DFT results

DFT (r2SCAN) run on Cs1 Np1 O8 P2 in P-3, #147 finished: frequency of the highest phonon mode = 1254 cm-1, mean phonon frequency = 427 cm-1, TD derived from the average phonon frequency = 820 K, largest gap in the vibrational density of states (VDOS) = 188 cm-1, zero-point vibrational energy (ZPVE) = 79.5 meV/atom, specific heat at constant volume at 298 K = 0.374 J g⁻¹ K⁻¹
DFT (r2SCAN) run on S1 Se2 Zn3 in Cc, #9 finished: modulus of rigidity (G) = 31.9 GPa, Young's modulus (Y) = 82.9 GPa, Poisson ratio = 0.30, calculated density = 4.94 g cm⁻³, bulk modulus = 69.2 GPa, universal anisotropy = 0.83
r²SCAN with HSE06 band edges run on Mg2Si2As3P in C2, O on P's site finished: no-phonon line energy for hole trapping by the defect in charge state 0 = 0.94 eV, reorganisation energy λ for hole capture by a centre of charge 0 = 0.40 eV, average phonon energy for hole capture in charge state 0 = 26 meV, lower bound on the electron–phonon coupling strength (Huang–Rhys S) for hole capture at defect charge 0 = 15.2, ΔEb (classical, nonradiative hole capture, q = 0) = 0.18 eV, peak emission energy Eem for hole capture at charge 0 (if radiative) = 0.54 eV
DFT (r2SCAN) run on Ti2GaSb3 in P-4m2 finished: formation energy per atom = -0.42 eV/atom
DFT (r2SCAN) run on Ca3TeO6 in R-3, at 300 K finished: lattice thermal conductivity = 3.4 W m⁻¹ K⁻¹, isotopically pure κph = 3.4 W m⁻¹ K⁻¹, lattice thermal conductivity κL for 100 nm grains = 2.6 W m⁻¹ K⁻¹, lattice heat diffusivity = 1.4 mm²/s, isochoric volumetric heat capacity = 2.43 MJ/(m³ K), mode-heat-capacity-weighted average anharmonic linewidth as a percentage of frequency = 4.2
linear response in r²SCAN run on Ti2Nb2In in I4/mmm finished: electron-phonon coupling constant λ = 0.59
AM05 run on O3 Rb2 Sn2 in R-3m, #166 finished: calculated largest spacing between adjacent energy levels near the Fermi level = 1.216 eV, calculated energy separation between the highest filled and lowest empty states = 1.216 eV
r²SCAN+rVV10 run on 1L SnS2 in contact with Mg(0001) (remark: the sheet didn't stay whole) finished: ideal work of separation (unrelaxed) = 9.09 J/m², interface distance d = 0.535 Å, contact work function = 3.87 eV, vacuum level change (sheet-covered minus bare surface) = 0.587 eV
DFT (r2SCAN) run on Ca3Ag7Ge4 in Imm2 finished: volume per atom = 20.2 Å^3/atom
DFT (r2SCAN) run on F1 S1 Sr1 in Cmce, #64 finished: modulus of rigidity (G) = 29.5 GPa, Young's modulus (Y) = 76.2 GPa, Poisson ratio = 0.29, calculated density = 3.82 g cm⁻³, bulk modulus = 60.7 GPa, universal anisotropy = 0.39
DFT (r2SCAN) run on Ba1 O3 Ru1 in P21/m, #11, fixed SrRuO3 cell finished: bulk elastic modulus = 198 GPa
optPBE-vdW run on Bi2 Fe1 O6 Pb1 in R3, #146, R3 ordering, 42% unlike pairs (remark: doubtful: it includes the strain energy of another functional's geometry) finished: relative energy vs. the R3 ordering with 100% heteroatomic pairs = -17.91 meV/atom
DFT (r2SCAN) run on BaCaSi in Pnma finished: first moment of the normalized barium partial phonon density of states = 69 cm-1, first moment of the normalized calcium partial phonon density of states = 156 cm-1, first moment of the normalized silicon partial phonon density of states = 185 cm-1
r²SCAN+rVV10 with HSE06 band edges run on As4 Cd1 Ge1 In2 in I-42m, #121, In vacancy defect, growth conditions giving the lowest defect formation energy (remark: further charges may be stable) finished: formation energy with the Fermi level at midgap = 2.08 eV
r²SCAN+SOC run on Mo1 S3 Se1 Ta1 in R3m, #160, Br atom occupying a Se lattice site, sublattice concentration 1/4 (remark: doubtful: it includes the strain energy of another functional's geometry) finished: substitutional energy = 0.67 eV
r²SCAN with HSE06 band edges run on calcite-type ZnCO3, F atom occupying an O lattice site, growth conditions giving the lowest defect formation energy finished: formation energy with the Fermi level at midgap = 1.86 eV